CsRbPo5 (Cm) by r2SCAN+rVV10 => mean Bader basin volume (Cs) 38.9 Å³, mean Bader basin volume (Rb) 30.9 Å³, mean Bader basin volume (Po) 46.7 Å³
Ag8In3Sn (#160), ε_[0001] = +1%, uniaxial by TASK => density of states within about 0.4 eV of the Fermi level 0.316 states/eV per atom
Au2RhZn3Zr3 (#189) by r²SCAN => resistivity times mean free path along worst axis 40.9 ×10⁻¹⁶ Ω m²
NdP5 (P21/m) by r²SCAN => rms displacement along one axis at 298 K (Nd) 0.084 Å, rms displacement along one axis at 298 K (P) 0.090 Å
interface between Co3Nb and SiO2 by r2SCAN with HSE06 band edges (remark: a learned potential made the glass; doubtful) => hole barrier 5.11 eV
amorphous Hf2Si2O5N2, interstitial H by HSE (remark: this method failed its lab check in oxides; a learned potential made the glass) => standard deviation over sites of the transition level above valence band (+1/-1) 0.14 eV
CaIn6Ni6 (#71) by r²SCAN => nearest neighbours (Ni–Ni) 2.63 Å, nearest neighbours (Ni–In) 2.67 Å, nearest neighbours (Ca–In) 2.92 Å
CrHfMo2N4 (#156) by MACE-MPA-0 (machine-learned potential) (remark: without LO-TO splitting) => highest zone-center phonon 549 cm-1
zinc-blende GaP (#216), Mg–H defect pair (Mg_Ga–H_i) by HSE => transition level above valence band (0/-2) 1.78 eV, transition level below conduction band (0/-2) 0.45 eV
MgNZr3 (#47) by r²SCAN => quadrupole coupling size (N) 0.934 MHz, highest NQR line (N) 0.775 MHz
C28H16Cd2N4O8 (#2) by r2SCAN+rVV10 => mean Bader basin volume (N) 13.3 Å³, mean Bader basin volume (H) 6.1 Å³, mean Bader basin volume (Cd) 16.1 Å³, mean Bader basin volume (C) 9.7 Å³, mean Bader basin volume (O) 16.5 Å³
H6PdPt (#148), biaxially strained by +1.6% in the (10-10) plane by HSE => lowest optical phonon at the zone centre (negative if imaginary) 149.1 cm⁻¹
SiSSe (Ima2), at 8 GPa by DFT-LDA => lowest optical phonon at the zone centre (negative if imaginary) 111.3 cm⁻¹
Ca3SeTe2 (#164) by AM05 => bulk modulus 42 GPa
BaMgS2 (#59), temperature: 600 K by r2SCAN+rVV10 => lattice thermal conductivity (a) 1.6 W/(m K), lattice thermal conductivity (b) 2.6 W/(m K), lattice thermal conductivity (c) 1.4 W/(m K)
Al2CoCrRh2Ti2 (#115) by r²SCAN (remark: metallic, and in good metals electrons carry most of the heat) => bulk over shear modulus 1.67, longitudinal sound speed 6.63 km/s, transverse sound speed 3.83 km/s, mean sound speed 4.25 km/s, Debye temperature 528 K, minimum lattice thermal conductivity 1.4 W/(m K)